Calculated properties

ScAs3S6 (space group P21/m); GW (G₀W₀@r2SCAN); calculated direct gap Eg^dir: 1.40 eV; quasi-particle pole strength at the valence band top: 0.75; Z factor at the conduction band edge: 0.77; calculated E_gap with SO coupling: 1.39 eV; calculated lowest direct bandgap including spin-orbit interaction: 1.39 eV
vacancy-ordered double perovskite Cs2PdBr6 (space group Fm-3m); DFT-HSE06; calculated direct gap Eg^dir: 1.52 eV; calculated E_gap with SO coupling: 1.42 eV; vs measured: band gap = 1.6 eV (vacancy-ordered perovskite, direct)